DFT results

r2SCAN meta-GGA gives Ta<sub>5</sub>Se<sub>8</sub> [C2/m, monoclinic] a cell length a of 12.18 angstrom, a lattice parameter b of 7.326 angstrom and a lattice parameter c of 8.580 angstrom.
r2SCAN meta-GGA predicts that Hg<sub>3</sub>TeSe<sub>2</sub> [Cmc2<sub>1</sub>, orthorhombic] (uniaxial strain ε = -1% along [001]) has a cell length a of 13.44 angstrom, a lattice parameter b of 7.747 angstrom, a lattice parameter c of 7.254 angstrom, a crystallographic density D<sub>x</sub> of 7.803 g/cc, a mean nearest-neighbour distance of 2.710 angstrom and a smallest first-neighbour distance of selenium of 2.685 angstrom.
r2SCAN meta-GGA predicts that In<sub>3</sub>GaAl<sub>3</sub>P<sub>7</sub> [R3m, rhombohedral] has a cell length a of 3.997 angstrom and a lattice parameter c of 68.76 angstrom.
r2SCAN meta-GGA predicts that an As substitutional on Ge in Fe<sub>6</sub>AlGe [P4/mmm, tetragonal] (1-in-4 replacement) has a cell length a of 3.650 angstrom, a lattice parameter c of 7.338 angstrom, an average nearest-neighbor distance at the 12-coordinate dopant site of 2.593 angstrom and a relative change in volume per atom of 0.572 %.
rev-vdW-DF2 predicts that zinc-blende CdSe [F-43m, cubic] has a cell length a of 6.145 angstrom. As measured, it has a = 6.077 Å (zinc blende, perpendicular to surface, X-ray diffraction).
DFT (PBEsol) predicts that CaC<sub>2</sub> [I4/mmm, tetragonal] (under 4 GPa pressure) has a cell length a of 3.734 angstrom, a lattice parameter c of 6.273 angstrom, a crystallographic density D<sub>x</sub> of 2.434 g/cc, a mean nearest-neighbour distance of 1.675 angstrom, a smallest first-neighbour distance of carbon of 1.259 angstrom and a d<sub>max</sub> from C to its first coordination shell of 1.259 angstrom. As measured, CaC2 (C11 tetragonal, I4/mmm) at ambient pressure has a density of 2.22 g/cm³. As measured, CaC2 (C11, CaC2 type, I4/mmm) at ambient pressure has a = 3.87, c = 6.37 Å (form stable below 480 C).
r2SCAN meta-GGA predicts that Rh substituting for Ni in Ba3NiO4 [R-3c] (1 in 4) has a cell length a of 7.858 angstrom, a lattice parameter c of 16.67 angstrom, an average nearest-neighbor distance at the 3-coordinate dopant site of 1.926 angstrom and a relative change in volume per atom of 0.759 %.
r2SCAN meta-GGA gives HgZn<sub>3</sub>Se<sub>2</sub>Te<sub>2</sub> [R3m, rhombohedral] a cell length a of 4.239 angstrom, a lattice parameter c of 42.01 angstrom, a crystallographic density D<sub>x</sub> of 6.171 g/cc and a mean nearest-neighbour distance of 2.554 angstrom.
DFT (PBEsol) predicts that a Cd substitutional on Al in FeAl<sub>2</sub>B<sub>2</sub> [P4/mbm, tetragonal] (1-in-16 replacement) has a cell length a of 5.511 angstrom, a lattice parameter c of 3.166 angstrom, an average nearest-neighbor distance at the 10-coordinate dopant site of 2.471 angstrom and a relative change in volume per atom of 1.771 %.
r2SCAN meta-GGA gives Te substituting for Se (site 1 of 2) in Y4AsSe3 [Cmmm] (1 in 12) a cell length a of 8.237 angstrom, a lattice parameter b of 11.62 angstrom, a lattice parameter c of 4.097 angstrom, an average nearest-neighbor distance at the 6-coordinate dopant site of 3.064 angstrom and a relative change in volume per atom of 1.444 %.